Simulation summary

tetragonal Hf2VAuN (space group P4/mmm, tetragonal) / r²SCAN / Néel temperature: 513 K / TMF: 888 K / paramagnetic Curie temperature θp: -515 K / total magnon bandwidth W_mag: 290 meV / maximum magnon velocity: 110 km/s / minimum spin-wave velocity: 45 km/s
NiCoAs2S2 (space group P21) / r²SCAN / spontaneous magnetization: 0.13 T / spin polarisation at the Fermi level: 100 %
trigonal CaScCu2Si2 (space group P-3m1, trigonal) / r²SCAN / Sc 3d orbital occupancy per atom: 2.0 / scandium 3d band centre (filled states only, Fermi level at zero): -2.52 eV / Cu 3d orbital occupancy per atom: 9.7 / copper 3d band centre (filled states only, Fermi level at zero): -3.58 eV / Si 3p orbital occupancy per atom: 3.7 / silicon 3p band centre (filled states only, Fermi level at zero): -2.73 eV
cubic ScRhPdAl (space group F-43m, cubic) / r²SCAN / reflectivity at 450 nm: 38 % / reflectivity at 550 nm: 33 % / reflectivity at 633 nm: 52 % / reflectivity at 650 nm: 55 %
cubic Mg3Mo2Al18 (space group Fd-3m, cubic) / r²SCAN / direction-averaged coefficient of linear thermal expansion (CLTE) at 300 K: 12.6 ×10⁻⁶ K⁻¹ / mean coefficient of linear thermal expansion from 300 to 1000 K: 13.7 ×10⁻⁶ K⁻¹ / fully quasi-harmonic thermal expansion coefficient at 300 K: 13.4 ×10⁻⁶ K⁻¹ / mode-averaged Grüneisen parameter ⟨γ⟩ at T = 300 K: 1.63 / thermal pressure coefficient at 300 K: 3.6 MPa/K / ΔVZP/V_static: 0.70 % of volume
Zn3O(SO4)2 (space group P21/m), Mg on Zn's site, site 2e at 0.17 0.25 0.78, in the growth that favours it most / r²SCAN with HSE06 band edges / defect formation energy of the 0 charge state for EF at the valence band edge: 0.08 eV
InCrBr3 (space group P21/c) / HSE / calculated Eg^dir: 2.45 eV
MnGe (space group P6/mmm) / r²SCAN / Im ε_inter at ħω = 3 eV: 11 / Im ε_inter at ħω = 5 eV: 11
tetragonal Cr2Mn4GeSiC2 (space group I-42m, tetragonal) / r²SCAN+DMFT at 600 K with a fixed double counting / magnetic-ion share of the DMFT DOS at the gap edge where that share is smaller (0 if gapless or if a wide band sets the gap): 0.00 %
triclinic CsInBr3 (space group P-1, triclinic) / r²SCAN+rVV10 / atomic volume: 41 Å^3/atom
monoclinic BaBi2B4O10 (space group P21/c, monoclinic), point defect Vac_Bi, on the 4e position, fractional coordinates 0.27, 0.65, 0.63 / r²SCAN with HSE06 band edges / (2+/1+) double donor level above the valence band: 0.68 eV / (2+/1+) double donor level below the conduction band: 4.02 eV / (2−/3−) triple acceptor level above the valence band: 2.38 eV / (2−/3−) triple acceptor level below the conduction band: 2.32 eV
monoclinic VNiPt4 (space group C2/m, monoclinic) / r²SCAN / magnetic moment: 0.3 μB/atom
a-ZTO (Sn:Zn = 78:22) / r²SCAN+rVV10 (remark: a learned potential made the glass) / mass per unit volume: 6.399 g/cm3 / Young's modulus of elasticity: 122.482 GPa / average coordination number of the cations: 5.560 / avg. bond length: 2.055 Å / per-atom formation energy: -1.714 eV atom⁻¹
tetragonal Ta4FeP (space group P4/mcc, tetragonal) / r²SCAN / root-mean-square displacement of Ta along one axis at 298 K: 0.059 Å / root-mean-square displacement of Fe along one axis at 298 K: 0.064 Å / root-mean-square displacement of P along one axis at 298 K: 0.062 Å
Fe4Zn (space group I4/m) / r²SCAN / mean imaginary part of the interband dielectric function from 800 to 2500 nm: 22
tetragonal Y2Ta2GeSi (space group P4mm, tetragonal) / r²SCAN / elastic modulus c11: 173 GPa / elastic modulus c12: 129 GPa / elastic modulus c13: 57.0 GPa / elastic modulus c33: 189 GPa / elastic modulus c44: 72.5 GPa / elastic modulus c66: 120 GPa
cubic SrCa3Ni (space group Pm-3m, cubic) / r²SCAN / formation energy from the elements: 0.0 eV atom⁻¹
monoclinic KNa3Tl2I6 (space group C2/m, monoclinic) / r²SCAN+rVV10 / electric field gradient Vzz at K: -0.54 ×10²¹ V/m² / ηQ(K): 0.04 / magnitude of the K quadrupole coupling constant: 0.790 MHz / highest nuclear quadrupole resonance frequency of potassium: 0.395 MHz / electric field gradient Vzz at Tl: -2.87 ×10²¹ V/m² / ηQ(Tl): 0.07
orthorhombic Ba2IrO5 (space group Pnma, orthorhombic) / r²SCAN / upper limit of the phonon spectrum: 738 1/cm / highest LO phonon frequency at Γ: 738 1/cm / phonon band centre: 294 1/cm / Debye characteristic temperature from the first moment of the phonon spectrum: 564 K / largest frequency gap in the phonon band structure: 120 1/cm / zero-point energy (ZPE): 54.7 meV/atom
monoclinic Zn4MnTe5 (space group Cm, monoclinic) / r²SCAN+rVV10 / ratio of bulk to shear moduli (K/G): 2.33 / longitudinal acoustic velocity: 3.77 km/s / transverse sound velocity: 1.97 km/s / mean sound velocity vm: 2.21 km/s / TD: 215 K / theoretical minimum κL: 0.46 W m-1 K-1
Ni2SbSe3 (space group R-3m) / r²SCAN+rVV10 / Ni 3d projected DOS at the Fermi level (states/eV per Ni atom): 0.44 / Sb 5s projected DOS at the Fermi level (states/eV per Sb atom): 0.020 / Sb 5p projected DOS at the Fermi level (states/eV per Sb atom): 0.63 / Se 4p projected DOS at the Fermi level (states/eV per Se atom): 0.35
tetragonal Sr3Ru2O7 (space group I4/mmm, tetragonal) / r²SCAN / magnetic Curie temperature: 336 K / TMF: 742 K / paramagnetic Curie temperature θp: 742 K / total magnon bandwidth W_mag: 463 meV
Li2VHO2 (space group P-3m1) / HSE / calculated Eg^dir: 2.98 eV
C13H18BrNO (space group P21) / r²SCAN / Eg (r2SCAN, no SOC): 4.09 eV